Calculated properties

Cd1 Mg1 O8 Zn6 [Pm, no. 6]
functional: AM05
cell volume V: 199.6 Å³
number of formula units Z: 1
volume per atom: 12.47 Å³

C1 Ge7 [P3m1, no. 156]
functional: PET-MAD-S 1.6 (machine-learned potential)
conventional cell volume (Z = 1): 160.6 Å³

Al2 Ga2 N1 P3 [C2, no. 5]
functional: vdW-DF3-opt2
cell volume (16 atoms): 283.0 Å³
volume per atom: 17.69 Å³

Hf3 Lu2 Si4 [Pnma, no. 62]
functional: r²SCAN
conventional cell volume (Z = 4): 681.5 Å³
volume per atom: 18.93 Å³

LiMn2Ga [Fm-3m]
functional: r²SCAN
unit cell volume: 229.3 Å³
number of atoms in the cell: 16

C<sub>4</sub>H<sub>6</sub>O<sub>2</sub> [Fdd2, no. 43]
functional: PBEsol+D3(BJ)
unit cell volume (Z = 8): 834.0 Å³

B2 TiRu [Pm-3m, no. 221]
functional: LAK
volume of the conventional unit cell: 29.94 Å³
number of atoms in the cell: 2
volume per atom: 14.97 Å³

Ga1 H1 Si1 Sr1 [P3m1, no. 156]
functional: r2SCAN+rVV10
unit cell volume (4 atoms): 73.96 Å³
volume per atom: 18.49 Å³

ferroelectric LiTaO3 [R3c]
functional: MACE-MPA-0 (machine-learned potential)
cell volume V (hexagonal axes): 326.0 Å³
number of atoms in the cell: 30
volume per atom: 10.87 Å³

Sn2SSe3 [P3m1]
functional: PBE+D3(BJ)
volume of the unit cell: 148.8 Å³
number of atoms in the cell: 6

Ba2YNbO6 [Fm-3m]
functional: SevenNet-0 (machine-learned potential)
unit cell volume: 628.5 Å³
number of atoms in the cell: 40

KLaSe2 [P63/mmc]
functional: r2SCAN+rVV10
cell volume V: 255.8 Å³
number of formula units Z: 2
volume per atom: 31.98 Å³

Ge1 Mg2 O6 Ti1 [R3, no. 146]
functional: PBE
volume of the conventional unit cell (hexagonal axes, Z = 3): 314.8 Å³

Co1 Mn1 [Pm-3m, no. 221]
functional: MEAM (force field)
unit cell volume (2 atoms): 22.77 Å³

Ag2 Hg7 Nb2 Pb5 S4 [Pm, no. 6]
functional: r²SCAN
unit cell volume (Z = 2): 992.4 Å³
volume per atom: 24.81 Å³

ordered Ba<sub>0.5</sub>Sr<sub>0.5</sub>AuAs [I-4m2, no. 119]
functional: HSE06
unit cell volume: 318.7 Å³
number of atoms in the cell: 12